Formula; Symmetry; Functional; Result
BeCu2GeSe4; I-4; DFT-PBEsol; "unit cell volume 317.7 Å³; number of atoms in the cell 16"
As1 Pd1 Ti1; P-62m; r²SCAN+rVV10; "unit cell volume 140.8 Å³; number of atoms in the cell 9"
TiIrCoGe; I-4m2; DFT-HSE06; unit cell volume (8 atoms) 105.5 Å³
Pd5 V1; Cmmm; DFT-PBEsol; "unit cell volume (Z = 2) 170.6 Å³; volume per atom 14.21 Å³"
Al2 C2 Hf3 Nb1; P3m1; DFT-PBEsol; unit cell volume (Z = 1) 125.6 Å³
Fr1 H1 O8 P2 Zn2; Cmce; DFT-r2SCAN; "unit cell volume 832.2 Å³; number of atoms in the cell 56; volume per atom 14.86 Å³"
RaCuCmO2(BO3); P4bm; r²SCAN+U; unit cell volume (18 atoms) 234.9 Å³
Mo1 Ti1; R-3m; DFT-PBE; "unit cell volume (hexagonal axes) 97.88 Å³; number of formula units Z 3"
Ge5 Te9 Zn3; P3m1; r²SCAN+rVV10; unit cell volume (17 atoms) 467.7 Å³
Sn1 Ta3; Pm-3m; DFT-PBEsol; "unit cell volume 72.89 Å³; number of formula units Z 1; volume per atom 18.22 Å³"
SrPdAlGe2; I-4m2; DFT-r2SCAN; "unit cell volume (10 atoms) 198.9 Å³; volume per atom 19.89 Å³"
Se6 Te1 W1; R-3; PET-OMAD-S (machine-learned potential); "unit cell volume (hexagonal axes) 570.3 Å³; number of atoms in the cell 24"
WS2; R-3m; DFT (LDA); "unit cell volume (hexagonal axes) 149.3 Å³; number of formula units Z 3"
ordered Mg0.2Zn0.8O; C2/m; DFT-HSE06; "unit cell volume (20 atoms) 193.4 Å³; volume per atom 9.668 Å³"
Sc3Sb2Se; Immm; DFT-PBEsol; "unit cell volume 274.1 Å³; number of formula units Z 2; volume per atom 22.84 Å³"
ordered PbSe0.5Te0.5; Pm; DFT-PBE; "unit cell volume 394.3 Å³; number of atoms in the cell 12; volume per atom 32.86 Å³"